{"compound": "BaZn2O3", "space_group": "Cmc2_1", "method": "r2SCAN+rVV10", "conduction-band density of states effective mass [m_0]": 0.32, "density of states effective mass of holes mdh [m_0]": 4.94, "minimum energy separation to the next conduction band for states near the CBM [eV]": 1.37, "electron effective mass in the lightest direction [m_0]": 0.32, "largest principal value of the conduction-band effective mass tensor [m_0]": 0.33, "splitting between the spin-up and spin-down conduction band minima [eV]": 0.00}
{"compound": "K2TeS3", "space_group": "P-3", "method": "r2SCAN+rVV10, without spin-orbit coupling, at 300 K", "conduction-band density of states effective mass [m_0]": 6.32, "density of states effective mass of holes mdh [m_0]": 1.89}
{"compound": "MgTe", "space_group": "F-43m", "method": "r²SCAN", "conduction-band density of states effective mass [m_0]": 0.20, "density of states effective mass of holes mdh [m_0]": 3.52, "minimum energy separation to the next conduction band for states near the CBM [eV]": 2.76, "electron effective mass in the lightest direction [m_0]": 0.20, "largest principal value of the conduction-band effective mass tensor [m_0]": 0.20, "splitting between the spin-up and spin-down conduction band minima [eV]": 0.00}
{"compound": "ZnBeSi2N4", "space_group": "Pc", "method": "r²SCAN", "conduction-band density of states effective mass [m_0]": 0.39, "density of states effective mass of holes mdh [m_0]": 4.53, "minimum energy separation to the next conduction band for states near the CBM [eV]": 1.06, "electron effective mass in the lightest direction [m_0]": 0.37, "largest principal value of the conduction-band effective mass tensor [m_0]": 0.42, "splitting between the spin-up and spin-down conduction band minima [eV]": 0.00}
{"compound": "2H-SnS2", "space_group": "P-3m1", "method": "r2SCAN+rVV10", "conduction-band density of states effective mass [m_0]": 1.73, "density of states effective mass of holes mdh [m_0]": 5.68, "minimum energy separation to the next conduction band for states near the CBM [eV]": 3.21, "electron effective mass in the lightest direction [m_0]": 0.37, "largest principal value of the conduction-band effective mass tensor [m_0]": 0.93, "splitting between the spin-up and spin-down conduction band minima [eV]": 0.00}
{"compound": "K3Sc(PO4)2", "space_group": "P-3m1", "method": "r2SCAN+rVV10", "conduction-band density of states effective mass [m_0]": 2.03, "density of states effective mass of holes mdh [m_0]": 11.89, "minimum energy separation to the next conduction band for states near the CBM [eV]": 0.10, "electron effective mass in the lightest direction [m_0]": 1.37, "largest principal value of the conduction-band effective mass tensor [m_0]": 8.34, "splitting between the spin-up and spin-down conduction band minima [eV]": 0.00}
{"compound": "Hg3CdSn4(BO3)8", "space_group": "R-3", "method": "r2SCAN+rVV10", "conduction-band density of states effective mass [m_0]": 0.47, "density of states effective mass of holes mdh [m_0]": 3.11, "minimum energy separation to the next conduction band for states near the CBM [eV]": 1.82, "electron effective mass in the lightest direction [m_0]": 0.40, "largest principal value of the conduction-band effective mass tensor [m_0]": 0.66, "splitting between the spin-up and spin-down conduction band minima [eV]": 0.00}